tetragonal AlCu<sub>2</sub>ScSe<sub>4</sub> (I-42m), +1% equibiaxial strain in (001)
functional: DFT-PBEsol
remark: doubtful
direction-averaged optical dielectric constant: 8.782
zero-frequency electronic refractive index (directional average): 2.963

monoclinic ordered CsKCdTe<sub>1.5</sub>Se<sub>0.5</sub> (C2)
functional: DFT-r2SCAN
remark: doubtful
direction-averaged optical dielectric constant: 5.396
zero-frequency electronic refractive index (directional average): 2.323